r2SCAN + SOC predicts that GaAuCd2Te4 (I-42m) has a valence split off energy of 0.58 eV, a valence spin splitting of 8 meV, a valence spin splitting coefficient α of 0.35 eV Å, a conduction spin splitting of 6 meV and a conduction spin splitting coefficient α of 0.83 eV Å.

r2SCAN with HSE06 band edges predicts that the Zn self-interstitial in WZn3N4 (Pmn2_1) (remark: further charges may be stable) has a unpaired electrons (charge +2) of 0.00, a unpaired electrons (charge +1) of 1 and a unpaired electrons (charge 0) of 0.00.

PET-OMat-S (machine-learned potential) predicts that In4Ga2P3As3 (P3m1) (at 1 GPa) has a volume of 25.7 Å³ per atom.

r2SCAN+rVV10 predicts that La2CaSe4 (I-42d) (300 K) has a lattice thermal conductivity (a) of 1.5 W/(m K), a lattice thermal conductivity (b) of 1.5 W/(m K) and a lattice thermal conductivity (c) of 1.5 W/(m K).

r2SCAN+U predicts that Co3Ca2O8 (P-1) (300 K) has a frequency below which heat is carried in 100 nm grains (50%) of 116 cm-1 and a frequency below which heat is carried in 100 nm grains (90%) of 269 cm-1.

DFT (r2SCAN) predicts that lithium peroxide (Li2O2) (Pnma) has a strongest infrared line of 273 cm-1, a strongest infrared line's intensity of 368 km/mol, a total infrared intensity of 1306 km/mol and a highest polar longitudinal frequency of 873 cm-1.

r2SCAN+rVV10 predicts that a La2SiO5(100)/Ca2ZnN2(001) stack has a work of separation of 1.26 J/m², a shortest distance across of 2.47 Å and an interface dipole of 0.30 eV.

DFT (PBEsol) gives thortveitite-type indium germanate (biaxially strained by +0.5% in the (001) plane) a lowest optical phonon at the zone centre (negative if imaginary) of -58.87 cm⁻¹, a mean electronic relative permittivity of 4.009 and a long-wavelength refractive index (mean over directions) of 2.002.

r2SCAN+U gives Ir3CoSr4O12 (P-1) a plasma frequency of 0.88 eV, a rms Fermi velocity of 1.63 ×10⁵ m/s, a resistivity times mean free path of 114 ×10⁻¹⁶ Ω m², a lowest plasma frequency of 0.66 eV, a highest plasma frequency of 1.19 eV and a resistivity times mean free path along best axis of 74.1 ×10⁻¹⁶ Ω m².

DFT (PBEsol) predicts that Ti5ZrN4 (C2/m) has a mean linear thermal expansion at 300 K in the full quasi-harmonic approximation by PBEsol of 6.1 10⁻⁶/K and a share of the positive part of the expansion at 300 K that modes with a negative Grüneisen parameter cancel, by PBEsol of 0.00 %.

DFT (r2SCAN) predicts that Sc2RuMg2 (I4/mmm) has a lowest optical phonon at the zone centre (negative if imaginary) of 123.9 cm⁻¹.

DFT (r2SCAN) gives double perovskite NbGdSr2O6 a mean phonon frequency (Sr) of 129 cm-1, a mean phonon frequency (Gd) of 143 cm-1, a mean phonon frequency (Nb) of 247 cm-1 and a mean phonon frequency (O) of 375 cm-1.

DFT (r2SCAN) gives PuCaLi2O6 (R-3) a computed band gap of 0.61 eV.

DFT (PBEsol) predicts that AgBa2As (R-3m) has a mean electron mass of 0.27 electron masses.

DFT (PBEsol) gives Cu2Pt3Mo (P4/mmm) ((001) in-plane biaxial strain of +1%, no out-of-plane cell relaxation) a density of states within about 0.2 eV of the Fermi level of 0.616 states/eV per atom, an energy relative to the unstrained cell of 3.784 meV/atom and a mean in-plane stress, positive in tension of 5.190 GPa.

r2SCAN+U gives Ba2CrMoO6 (I4/mmm) a volume of 12.9 Å³ per atom.